{"formula": "spinel ZnGa2O4", "sg": "No. 227", "xc": "GGA-PBEsol", "unit cell volume [Å³]": 582.4, "number of formula units Z": 8, "volume per atom [Å³]": 10.40}
{"formula": "ZrGeO4", "sg": "No. 12", "xc": "GGA-PBEsol", "unit cell volume (24 atoms) [Å³]": 310.8}
{"formula": "thallium copper gold sulfide (TlCuAu2S2)", "sg": "No. 12", "xc": "HSE", "unit cell volume (12 atoms) [Å³]": 340.2}
{"formula": "ScAlCO", "sg": "No. 166", "xc": "PBE0", "unit cell volume (hexagonal axes) [Å³]": 277.0, "number of atoms in the cell": 24}
{"formula": "Cu3N", "sg": "Pm-3m", "xc": "rev-vdW-DF2", "unit cell volume [Å³]": 56.32, "number of atoms in the cell": 4}
{"formula": "Ca-La-Ni-Cu compound CaLaNiCu", "sg": "No. 38", "xc": "HSE", "unit cell volume [Å³]": 190.4, "number of formula units Z": 2}
{"formula": "ruthenium cobalt nickel silicide (RuCoNiSi6)", "sg": "No. 156", "xc": "SevenNet-0 (machine-learned potential)", "unit cell volume [Å³]": 124.2, "number of atoms in the cell": 9, "volume per atom [Å³]": 13.80}
{"formula": "lithium nickel manganese oxide (LiNiMnO4)", "sg": "No. 74", "xc": "r2SCAN+U", "unit cell volume (Z = 4) [Å³]": 268.0}
{"formula": "Mn-Fe-Pd-Ni compound MnFe2PdNi12", "sg": "No. 166", "xc": "GGA-PBEsol", "unit cell volume (hexagonal axes, 48 atoms) [Å³]": 523.0}
{"formula": "strontium titanium fluoride (SrTiF6)", "sg": "No. 166", "xc": "PET-MAD-S 1.6+D3(BJ) (machine-learned potential)", "unit cell volume (hexagonal axes, Z = 3) [Å³]": 305.7, "volume per atom [Å³]": 12.74}
{"formula": "LiRaF3", "sg": "P63/mmc", "xc": "HSE", "unit cell volume [Å³]": 137.1, "number of formula units Z": 2, "volume per atom [Å³]": 13.71}
{"formula": "Fe-Cu-Pt-Ni compound Fe3CuPtNi7", "sg": "No. 47", "xc": "GGA-PBEsol", "unit cell volume [Å³]": 133.9, "number of atoms in the cell": 12}
{"formula": "Cs-Hg-Bi compound Cs6HgBi2", "sg": "No. 225", "xc": "GGA-PBE", "unit cell volume [Å³]": 2112, "number of atoms in the cell": 36}
{"formula": "Sr2CN2H2", "sg": "P-3m1", "xc": "HSE", "unit cell volume (7 atoms) [Å³]": 119.0}
{"formula": "SrCuNiF6", "sg": "C2", "xc": "r²SCAN", "unit cell volume [Å³]": 251.1, "number of atoms in the cell": 18}
{"formula": "scandium magnesium nitride (ScMg7N2)", "sg": "No. 164", "xc": "GGA-PBEsol", "unit cell volume (Z = 1) [Å³]": 179.8}
{"formula": "wurtzite GaN", "sg": "P63mc", "xc": "GFN1-xTB (tight binding)", "unit cell volume (Z = 2) [Å³]": 51.84}
{"formula": "ordered Hf0.25Ti0.75O2", "sg": "No. 3", "xc": "GGA-PBE", "unit cell volume (12 atoms) [Å³]": 131.7}
{"formula": "Ra2PO2N2H", "sg": "No. 36", "xc": "r2SCAN+rVV10", "unit cell volume (32 atoms) [Å³]": 499.8, "volume per atom [Å³]": 15.62}
{"formula": "KCu2SbSe4", "sg": "No. 121", "xc": "HSE", "unit cell volume [Å³]": 428.5, "number of formula units Z": 2}
{"formula": "Zr-Ir-Zn compound Zr3Ir2Zn", "sg": "No. 51", "xc": "r²SCAN", "unit cell volume [Å³]": 216.7, "number of atoms in the cell": 12, "volume per atom [Å³]": 18.06}
{"formula": "SrPt2In2", "sg": "I4/mmm", "xc": "HSEsol", "unit cell volume [Å³]": 225.2, "number of atoms in the cell": 10, "volume per atom [Å³]": 22.52}
{"formula": "Na2SbAsSe4", "sg": "C2", "xc": "r2SCAN+rVV10", "unit cell volume [Å³]": 411.5, "number of formula units Z": 2, "volume per atom [Å³]": 25.72}
{"formula": "potassium sodium zinc phosphide (KNaZn2P2)", "sg": "No. 164", "xc": "PET-OMat-S (machine-learned potential)", "unit cell volume [Å³]": 136.5, "number of atoms in the cell": 6}
{"formula": "ordered Mg0.5Cd0.5Te", "sg": "No. 6", "xc": "r²SCAN", "unit cell volume (8 atoms) [Å³]": 281.9}
{"formula": "Na2Cr(CO3)(SO4)", "sg": "P21/m", "xc": "r2SCAN+U", "unit cell volume [Å³]": 317.8, "number of formula units Z": 2}
{"formula": "Ti-Nb-Au compound TiNbAu", "sg": "No. 129", "xc": "LDA", "unit cell volume [Å³]": 98.72, "number of formula units Z": 2}
{"formula": "Cs2CeInCl6", "sg": "Pmmn", "xc": "r2SCAN+U", "unit cell volume (20 atoms) [Å³]": 782.2, "volume per atom [Å³]": 39.11}
{"formula": "AlBSb2", "sg": "No. 187", "xc": "PBE+D3(BJ)", "unit cell volume (Z = 4) [Å³]": 354.0, "volume per atom [Å³]": 22.13}
{"formula": "Nb3Mn5Co3Zn", "sg": "P3m1", "xc": "SevenNet-l3i5 (machine-learned potential)", "unit cell volume [Å³]": 155.4, "number of formula units Z": 1, "volume per atom [Å³]": 12.95}
{"formula": "fcc In", "xc": "LDA", "unit cell volume (4 atoms) [Å³]": 97.14}
{"formula": "potassium vanadium oxide (K3VO4)", "sg": "No. 121", "xc": "LDA+U", "unit cell volume [Å³]": 299.8, "number of atoms in the cell": 16}